Task: estimate the r2SCAN meta-GGA result for ZrMn2Na3Se6 (C2/m, no. 12).
Answer: g(EF) 0.25 per eV per atom

Q: What does r2SCAN meta-GGA give for Mg14CuCaO16 (Pmmm, no. 47)?
A: The formation energy per atom is -2.8 eV per atom.

Q: What does r2SCAN meta-GGA give for Cd3KCs4F12 (Im-3m, no. 229)?
A: The η of the EFG at Cd is 0.00.

Q: What does r2SCAN meta-GGA give for ScGdS3 (Pnma, no. 62)?
A: The formation energy per atom is -2.3 eV per atom.

Q: What does r2SCAN meta-GGA give for Mg5Au4Ge (P4/mmm)?
A: The ρ × λ (worst axis) is 12.6 ×10⁻¹⁶ Ω m².

Q: What does r2SCAN meta-GGA give for BaMg2Ge2 (P4/nmm)?
A: The ε′(633 nm) is 10 and the optical dielectric constant (imaginary part, 633 nm) is 9.7.

Q: What does PBE0 give for LaZrNbO6 (P312)?
A: The computed bandgap is 6.2 eV.

Q: What does r2SCAN meta-GGA give for ScLu15O24 (C2, no. 5) (at 300 K)?
A: The Λ_median of heat-carrying phonons is 160 nm, the v_median of heat-carrying phonons is 2.6 km s⁻¹ and the κ-weighted median phonon relaxation time is 43 ps.